First-principles data

| formula | symmetry | case | theory | remark | result |
|---|---|---|---|---|---|
| Si5C | P-6m2 | -1% uniaxial strain along [1-100] | GGA-PBEsol | - | electronic DOS in a window of about ±0.4 eV centered on the Fermi energy 0.157 states/eV per atom; energy difference ΔE with respect to the unstrained lattice 0.632 meV/atom; applied uniaxial stress (σ > 0 for tension) -1.288 GPa |
| W<sub>2</sub>VSnS<sub>8</sub> | Imm2, #44 | biaxially strained by -0.75% in the (010) plane | rVV10 | - | electronic DOS in a window of about ±0.4 eV centered on the Fermi energy 0.266 states/eV per atom; electron spin polarization in an energy window around E<sub>F</sub> 25.36 %; largest single-site spin moment (m<sub>max</sub>) 1.038 μB; energy difference ΔE with respect to the unstrained lattice 1.472 meV/atom; average in-plane normal stress (+ tensile, − compressive) -1.599 GPa |
| Ir<sub>2</sub>RhSe<sub>8</sub> | P-1, #2 | - | r²SCAN | - | electronic DOS in a window of about ±0.4 eV centered on the Fermi energy 0.354 states/eV per atom |
| In<sub>4</sub>Sn<sub>4</sub>Bi<sub>3</sub>Sb | P-43m, #215 | - | HSE | doubtful | electronic DOS in a window of about ±0.4 eV centered on the Fermi energy 0.227 states/eV per atom |